DFT results

r2SCAN+rVV10 predicts that SrTlBr2Cl in Cmcm, orthorhombic has a field gradient Vzz (Br) of -4.60 ×10²¹ V/m², a field gradient's asymmetry (Br) of 0.14, a quadrupole coupling size (Br) of 34.4 MHz, a highest NQR line (Br) of 17.2 MHz, a field gradient Vzz (Cl) of -0.94 ×10²¹ V/m² and a field gradient's asymmetry (Cl) of 0.12. DD-r2SCANH predicts that Cu2MgSiSSe3 in Cm, monoclinic (-0.8% (001) biaxial strain) has a calculated smallest direct gap of 2.498 eV. r²SCAN predicts that GaAu6Ba2Si2 in R-3m, rhombohedral has an interband ε2 (3 eV) of 6.9 and an interband ε2 (5 eV) of 5.5. r2SCAN + spin-orbit coupling predicts that Ba3AsN in P6_3/mmc, hexagonal (remark: The undoped crystal's own electrons and holes change the coefficient by 10 μV/K or more up to 10¹⁸ per cm³ at 900 K, and the second set's often at heavier doping and lower temperature too. Those values hang on the gap, and on giving electrons and holes the same relaxation time. r2SCAN usually makes a gap too narrow. HSE06 gives these bands a gap of 1.40 eV) has a undoped conductivity over relaxation time (a, 600 K) of 0.00014 ×10¹⁸ per Ω m s, a undoped conductivity over relaxation time (a, 900 K) of 0.0085 ×10¹⁸ per Ω m s, a undoped conductivity over relaxation time (c, 600 K) of 0.00014 ×10¹⁸ per Ω m s and a undoped conductivity over relaxation time (c, 900 K) of 0.0068 ×10¹⁸ per Ω m s. r²SCAN predicts that zinc-blende GaP in F-43m has a highest phonon frequency of 397 cm-1, a highest longitudinal phonon frequency at gamma of 397 cm-1, a mean phonon frequency of 251 cm-1, a Debye temperature of the mean phonon frequency of 482 K, a widest phonon gap of 77 cm-1 and a zero point energy of 46.8 meV/atom. When it is measured, the zone-centre LO phonon is 403 cm⁻¹ (zincblende, Raman) and the Debye temperature is 445 K (cubic, 300 K). r2SCAN+rVV10 predicts that orthorhombic TiSi(110) grown on monoclinic Zn3Mo2O9(001) has a shortest distance across of 1.69 Å and an interface dipole of -0.272 eV. r²SCAN predicts that Ga5Ni4Co in P4/mmm, tetragonal has a mean Bader basin volume (Co) of 11.9 Å³, a mean Bader basin volume (Ni) of 12.0 Å³ and a mean Bader basin volume (Ga) of 11.8 Å³. r2SCAN+rVV10 gives GaNH2 in P3m1, trigonal an electrons per atom (filled shells, Ga 4s) of 0.8, a band centre from the valence band top (filled shells, Ga 4s) of -6.10 eV, an electrons per atom (filled shells, Ga 4p) of 1.2, a band centre from the valence band top (filled shells, Ga 4p) of -2.27 eV, an electrons per atom (filled shells, N 2p) of 4.3 and a band centre from the valence band top (filled shells, N 2p) of -3.04 eV. r2SCAN+U gives Cs3CrO4 in C2 a volume of 23.7 Å³ per atom. r²SCAN gives Ru2In2Ga in P4/mbm a quadrupole coupling size (In) of 291 MHz, a highest NQR line (In) of 44.4 MHz, a field gradient Vzz (Ga) of 18.1 ×10²¹ V/m², a field gradient's asymmetry (Ga) of 0.00, a quadrupole coupling size (Ga) of 74.7 MHz and a highest NQR line (Ga) of 37.3 MHz. r²SCAN predicts that ZnPt3SrB in P6/mmm, hexagonal has a shear modulus of 67.4 GPa, a Young's modulus of 176 GPa, a Poisson ratio of 0.31, a density of 12.7 g/cm³, a hydrostatic bulk modulus of 151 GPa and a universal anisotropy index of 0.39. r2SCAN+rVV10 gives Sr6SbP3 in P2_1/m, monoclinic a formation energy of -1.27 eV per atom. r²SCAN predicts that the (110) face of W2AgLaO8 in C2/m, monoclinic (top layer O, then O and LaAgO2) has a surface energy of 0.50 J/m². r²SCAN gives CdNa6F12 in R-3, rhombohedral a field gradient Vzz (Na) of 1.08 ×10²¹ V/m², a field gradient's asymmetry (Na) of 0.17, a quadrupole coupling size (Na) of 2.70 MHz, a highest NQR line (Na) of 1.36 MHz, a field gradient Vzz (Cd) of 6.82 ×10²¹ V/m² and a field gradient's asymmetry (Cd) of 0.00. HSE06 gives Rb3PaU3Se8 in R-3m a calculated least direct gap of 0.67 eV. r2SCAN+rVV10 with HSE06 band edges gives Ag(001) bonded to SiC(11−20) (4H type) an electron barrier of 1.66 eV. In experiments on Ag on SiC (6H), the Schottky barrier for electrons is 1.45 eV (n-type, cleaved in vacuum, C-V).